First-principles data

1. MoTa4Ti (space group P-1): HSE06 unit cell volume 104.8 Å³, number of atoms in the cell 6, volume per atom 17.47 Å³
2. MgN2Ti (space group R-3m): r2SCAN unit cell volume (hexagonal axes) 117.2 Å³, number of formula units Z 3
3. PSc (space group F-43m): LDA unit cell volume (8 atoms) 196.7 Å³
4. AsHLiO10P3 (space group C2): PBEsol unit cell volume 529.1 Å³, number of formula units Z 2
5. Si4TiV2Zr (space group Pmm2): PBE unit cell volume 120.9 Å³, number of formula units Z 1, volume per atom 15.11 Å³
6. CaGeO6SrTi (space group I-4): HSE06 unit cell volume 221.0 Å³, number of atoms in the cell 20, volume per atom 11.05 Å³
7. O2Te (space group Ama2): r²SCAN+rVV10 unit cell volume 181.9 Å³, number of formula units Z 4, volume per atom 15.16 Å³
8. InN2Sc (space group P-3m1): PET-OMat-S (machine-learned potential) unit cell volume 147.3 Å³, number of formula units Z 3